With DFT (r2SCAN), we obtain for ZrTi₆Bi₆ in P6/mmm an electric field gradient (EFG) Vzz at zirconium nuclei of -9.14 ×10²¹ V/m², a η of the EFG at Zr of 0.00, an unsigned quadrupole coupling constant (QCC) of Zr of 38.9 MHz, a highest pure quadrupole resonance frequency of zirconium of 11.7 MHz, an electric field gradient (EFG) Vzz at titanium nuclei of -4.69 ×10²¹ V/m² and a η of the EFG at Ti of 0.88.

With DFT (r2SCAN), we obtain for TiCoGa₅ in P4/mmm an electric field gradient (EFG) Vzz at titanium nuclei of -1.89 ×10²¹ V/m², a η of the EFG at Ti of 0.00, an unsigned quadrupole coupling constant (QCC) of Ti of 11.3 MHz, a highest pure quadrupole resonance frequency of titanium of 2.42 MHz, an electric field gradient (EFG) Vzz at cobalt nuclei of 0.69 ×10²¹ V/m² and a η of the EFG at Co of 0.00.

Calculations on Li₆BiSb in R3̄m with DFT (r2SCAN) yield an electric field gradient (EFG) Vzz at bismuth nuclei of 1.47 ×10²¹ V/m², a η of the EFG at Bi of 0.00, an unsigned quadrupole coupling constant (QCC) of Bi of 15.0 MHz, a highest pure quadrupole resonance frequency of bismuth of 2.49 MHz, an electric field gradient (EFG) Vzz at antimony nuclei of -0.71 ×10²¹ V/m² and a η of the EFG at Sb of 0.00.

Calculations on La₆NiRh₂ in P2₁/c with DFT (r2SCAN) yield an electric field gradient (EFG) Vzz at nickel nuclei of 5.09 ×10²¹ V/m², a η of the EFG at Ni of 0.38, an unsigned quadrupole coupling constant (QCC) of Ni of 19.9 MHz, a highest pure quadrupole resonance frequency of nickel of 10.2 MHz, an electric field gradient (EFG) Vzz at rhodium nuclei of -11.5 ×10²¹ V/m² and a η of the EFG at Rh of 0.15.